Calculated properties

Q: What does r²SCAN give for intermetallic UNpGa (P-1)?
A: The sizes of spin moments (with spin-orbit coupling, Np) is 2.00 μB.

Q: What does r²SCAN+U give for NiCmO3 (Pnma)?
A: The sizes of spin moments (with spin-orbit coupling, Ni) is 1.30 μB, the sizes of spin moments (with spin-orbit coupling, Cm) is 6.07 μB and the net spin moment (with spin-orbit coupling) is 7.83 μB per formula unit.

Task: estimate the r²SCAN result for Li3CmSb2 (P-3m1).
Answer: sizes of spin moments (with spin-orbit coupling, Cm) 6.75 μB and net spin moment (with spin-orbit coupling) 6.84 μB per formula unit

Task: estimate the r²SCAN result for FeIrSe4 (iron iridium selenide) (P21/c).
Answer: sizes of spin moments (with spin-orbit coupling, Fe) 2.97 μB

Q: What does r²SCAN give for La2CrIr3P4 (P-4m2)?
A: The sizes of spin moments (with spin-orbit coupling, Cr) is 2.89 μB.

Q: What does r²SCAN give for GdZnSbO (P4/nmm)?
A: The sizes of spin moments (with spin-orbit coupling, Gd) is 6.83 μB.

Task: estimate the r²SCAN result for Ce2PaS6 (Immm).
Answer: sizes of spin moments (with spin-orbit coupling, Ce) 0.58 μB

Q: What does r²SCAN+U give for Ni3Sb4O6F6 (I-43m)?
A: The sizes of spin moments (with spin-orbit coupling, Ni) is 1.72 μB.

Task: estimate the r²SCAN+rVV10 result for EuLuCuTe3 (europium lutetium copper telluride) (Cmcm).
Answer: sizes of spin moments (with spin-orbit coupling, Eu) 6.89 μB and net spin moment (with spin-orbit coupling) 6.98 μB per formula unit

Task: estimate the r²SCAN result for Ni4Rh3Ir (C2/m).
Answer: sizes of spin moments (with spin-orbit coupling, Ni) 0.94 μB, sizes of spin moments (with spin-orbit coupling, Rh) 0.85 μB, sizes of spin moments (with spin-orbit coupling, Ir) 0.71 μB and net spin moment (with spin-orbit coupling) 6.70 μB per formula unit

Task: estimate the r²SCAN result for Ni9Pt2Ge (nickel platinum germanide) (P4/mmm).
Answer: sizes of spin moments (with spin-orbit coupling, Pt) 0.29 μB and net spin moment (with spin-orbit coupling) 6.06 μB per formula unit

Task: estimate the r²SCAN+rVV10 result for Na3NpTi2Te6 (C2/m).
Answer: sizes of spin moments (with spin-orbit coupling, Np) 3.60 μB, sizes of spin moments (with spin-orbit coupling, Ti) 1.02 μB and net spin moment (with spin-orbit coupling) 5.89 μB per formula unit

Task: estimate the r²SCAN+U result for TlMnMoF6 (thallium manganese molybdenum fluoride) (P-31c).
Answer: sizes of spin moments (with spin-orbit coupling, Mn) 4.28 μB, sizes of spin moments (with spin-orbit coupling, Mo) 1.77 μB and net spin moment (with spin-orbit coupling) 8.00 μB per formula unit

Task: estimate the r²SCAN result for Na3WH8 (sodium tungsten hydride) (I-42m).
Answer: sizes of spin moments (with spin-orbit coupling, W) 0.27 μB

Task: estimate the r²SCAN result for UAuGe (uranium gold germanide) (P63/mmc).
Answer: sizes of spin moments (with spin-orbit coupling, U) 2.37 μB

Q: What does r²SCAN give for intermetallic ScVPt2Sn2 (Pmn21)?
A: The sizes of spin moments (with spin-orbit coupling, V) is 1.42 μB.